At the r2SCAN meta-GGA level, HfTi6Nb [Amm2] shows an energy above the convex hull of 80 meV/atom, a cohesion energy of 5.04 eV atom⁻¹, an electronic DOS g(E_F) of 1.00 per eV per atom, a Sommerfeld constant without mass enhancement of 18.88 mJ/(mol K²), a calculated density of 6.43 g/cm3 and an energy of formation including the spin-orbit interaction of 0.071 eV atom⁻¹.

At the r2SCAN meta-GGA level, AgMg2Zn6 [C2/m] shows an energy above the convex hull of 63 meV/atom, a cohesion energy of 1.74 eV atom⁻¹, an electronic DOS g(E_F) of 0.22 per eV per atom, a Sommerfeld constant without mass enhancement of 4.68 mJ/(mol K²) and a calculated density of 6.24 g/cm3.

At the r2SCAN meta-GGA level, La7CoAu2 [C2/c] shows an energy above the convex hull of 90 meV/atom, a cohesion energy of 4.22 eV atom⁻¹, an electronic DOS g(E_F) of 1.00 per eV per atom, a Sommerfeld constant without mass enhancement of 23.5 mJ/(mol K²), a calculated density of 8.13 g/cm3 and an energy of formation including the spin-orbit interaction of -0.321 eV atom⁻¹.

At the PBEsol+DMFT level, CoNiTa4 [I422] (under uniaxial strain of +1.5% in the [001] direction) shows a γ of 14.958 mJ/(mol K²).

According to r²SCAN+rVV10, CuMnSn2Te5 [Cmc2_1] has an energy above the convex hull of 87 meV/atom, a cohesion energy of 3.21 eV atom⁻¹, an electronic DOS g(E_F) of 0.49 per eV per atom, a Sommerfeld constant without mass enhancement of 10.44 mJ/(mol K²), a calculated density of 6.53 g/cm3 and an energy of formation including the spin-orbit interaction of -0.200 eV atom⁻¹.

At the r2SCAN meta-GGA level, Ba2MnPt3Sn4 [P-4m2] shows an energy above the convex hull of 58 meV/atom, a cohesion energy of 4.49 eV atom⁻¹, an electronic DOS g(E_F) of 0.45 per eV per atom, a Sommerfeld constant without mass enhancement of 10.7 mJ/(mol K²), a calculated density of 9.38 g/cm3 and an energy of formation including the spin-orbit interaction of -0.730 eV atom⁻¹.

According to r2SCAN meta-GGA, Al3C3Mo2Nb4 [C2/c] has an energy above the convex hull of 78 meV/atom, a cohesion energy of 6.35 eV atom⁻¹, an electronic DOS g(E_F) of 0.34 per eV per atom, a Sommerfeld constant without mass enhancement of 9.7 mJ/(mol K²) and a calculated density of 6.70 g/cm3.

At the r2SCAN meta-GGA level, Mg2O13Sn9 [C2/m] shows an energy above the convex hull of 120 meV/atom, a cohesion energy of 4.57 eV atom⁻¹, an electronic DOS g(E_F) of 0.04 per eV per atom, a Sommerfeld constant without mass enhancement of 2.4 mJ/(mol K²), a calculated density of 6.05 g/cm3 and an energy of formation including the spin-orbit interaction of -1.656 eV atom⁻¹.

At the r2SCAN meta-GGA level, InSn3Sr [Pnma] shows an energy above the convex hull of 116 meV/atom, a cohesion energy of 3.06 eV atom⁻¹, an electronic DOS g(E_F) of 0.50 per eV per atom, a Sommerfeld constant without mass enhancement of 5.90 mJ/(mol K²), a calculated density of 6.12 g/cm3 and an energy of formation including the spin-orbit interaction of -0.265 eV atom⁻¹.

At the r2SCAN meta-GGA level, Ag6Au2Ga [C2/m] shows an energy above the convex hull of 61 meV/atom, a cohesion energy of 3.01 eV atom⁻¹, an electronic DOS g(E_F) of 0.27 per eV per atom, a Sommerfeld constant without mass enhancement of 5.76 mJ/(mol K²), a calculated density of 11.82 g/cm3 and an energy of formation including the spin-orbit interaction of -0.018 eV atom⁻¹.

According to r2SCAN meta-GGA, CGaLaY2 [P4/mmm] has an energy above the convex hull of 73 meV/atom, a cohesion energy of 5.00 eV atom⁻¹, an electronic DOS g(E_F) of 0.27 per eV per atom, a Sommerfeld constant without mass enhancement of 3.15 mJ/(mol K²) and a calculated density of 5.36 g/cm3.

At the r2SCAN meta-GGA level, Cr3PbS5 [C2/m] shows an energy above the convex hull of 8 meV/atom, a cohesion energy of 4.06 eV atom⁻¹, an electronic DOS g(E_F) of 0.23 per eV per atom, a Sommerfeld constant without mass enhancement of 4.95 mJ/(mol K²), a calculated density of 4.97 g/cm3 and an energy of formation including the spin-orbit interaction of -0.936 eV atom⁻¹.

At the r2SCAN meta-GGA level, LaNiAl4 [Cmcm] shows an energy above the convex hull of 33 meV/atom, a cohesion energy of 4.38 eV atom⁻¹, an electronic DOS g(E_F) of 0.33 per eV per atom, a Sommerfeld constant without mass enhancement of 4.68 mJ/(mol K²) and a calculated density of 4.61 g/cm3.

At the r2SCAN meta-GGA level, amorphous Co-Hf (15 at.% Hf, balance Co) (remark: a learned potential made the glass) shows a phonon contribution to the entropy at room temperature of 3.88 k_B per atom and a ZPVE of 33.1 meV/atom.

At the r2SCAN meta-GGA level, CMgMnNi2 [P4/mmm] shows an energy above the convex hull of 80 meV/atom, a cohesion energy of 4.47 eV atom⁻¹, an electronic DOS g(E_F) of 0.31 per eV per atom, a Sommerfeld constant without mass enhancement of 3.70 mJ/(mol K²) and a calculated density of 6.07 g/cm3.

According to r2SCAN meta-GGA, AmClCu6O8 [Fm-3m] has an energy above the convex hull of 0.0 meV/atom, a cohesion energy of 4.32 eV atom⁻¹, an electronic DOS g(E_F) of 0.04 per eV per atom, a Sommerfeld constant without mass enhancement of 1.6 mJ/(mol K²), a calculated density of 6.62 g/cm3 and an energy of formation including the spin-orbit interaction of -1.235 eV atom⁻¹.